r2SCAN+rVV10 gives SrCaHf2O6 in Pmc21 a cell volume V (20 atoms) of 261.6 Å³.
r²SCAN predicts that tetragonal ZrTiMn2 in P4/mmm, No. 123 has a unit cell volume of 67.48 Å³ and a number of formula units Z of 1.
MACE-MPA-0 (machine-learned potential) predicts that triclinic LaB2O4Cl in P-1, No. 2 has a unit cell volume (Z = 2) of 224.7 Å³.
EAM (force field) gives cubic Ni3Al in Fm-3m, No. 225 a volume of the unit cell of 197.0 Å³ and a number of atoms in the cell of 16.
PET-OMat-S+D3(BJ) (machine-learned potential) predicts that ScAgV2O7 in C2 has a cell volume (22 atoms) of 307.5 Å³ and a volume per atom of 13.98 Å³.
PBE predicts that orthorhombic HfMo3N4 in Cmmm, No. 65 has a cell volume (16 atoms) of 168.9 Å³.
TPSS predicts that tetragonal InPS4 in I-4, No. 82 has a unit-cell volume (12 atoms) of 310.8 Å³ and a volume per atom of 25.90 Å³.
r²SCAN predicts that cubic Cu2O3 in Pn-3m, No. 224 has a unit cell volume (10 atoms) of 100.2 Å³.
r²SCAN gives ErOF in P4/nmm a conventional cell volume (Z = 2) of 68.51 Å³.
r2SCAN+U predicts that hübnerite (MnWO4) has a unit cell volume (Z = 2) of 139.2 Å³ and a volume per atom of 11.60 Å³.
r2SCAN+D4 gives trigonal Mo2CF2 in P-3m1, No. 164 a unit cell volume (Z = 1) of 59.65 Å³.
PBEsol gives 3C-SiC in F-43m a cell volume V (Z = 4) of 82.70 Å³.
PBEsol predicts that tetragonal Al3PAs2 in I-4m2, No. 119 has a volume of the unit cell (12 atoms) of 264.9 Å³ and a volume per atom of 22.07 Å³.
r2SCAN+U+rVV10 predicts that tetragonal Tl3FeCl5 in I422, No. 97 has a conventional cell volume of 988.6 Å³ and a number of atoms in the cell of 36.
PBEsol gives cubic SiGe3C4 in P-43m, No. 215 a volume of the conventional unit cell of 91.84 Å³ and a number of formula units Z of 1.
MACE-MPA-0 (machine-learned potential) gives tetragonal MgNb2O6 in P-421m, No. 113 a volume of the unit cell (18 atoms) of 218.1 Å³.
MACE-MPA-0 (machine-learned potential) gives FeCoAu4 in Pm a volume of the conventional unit cell (6 atoms) of 97.55 Å³.
PBE gives CoPtPdRu in Pmmm a cell volume V of 56.44 Å³ and a number of atoms in the cell of 4.
r²SCAN gives rhombohedral YCoIr2Ga4 in R-3m, No. 166 a unit cell volume (hexagonal axes) of 383.8 Å³ and a number of formula units Z of 3.
PBE predicts that rhombohedral TiSn3S7Te in R3m, No. 160 has a unit cell volume (hexagonal axes) of 893.8 Å³ and a number of atoms in the cell of 36.
r²SCAN gives Sr7Al6HfO18 in R-3 a cell volume V (hexagonal axes, 96 atoms) of 1397 Å³.
r²SCAN gives monoclinic Hf2V2C3 in C2/m, No. 12 a conventional cell volume of 169.3 Å³, a number of atoms in the cell of 14 and a volume per atom of 12.09 Å³.
LDA predicts that SiTe2 in Ibam has a unit-cell volume (Z = 4) of 377.4 Å³ and a volume per atom of 31.45 Å³.
PBEsol predicts that tetragonal YAgO in P4/nmm, No. 129 has a volume of the unit cell of 107.1 Å³ and a number of formula units Z of 2.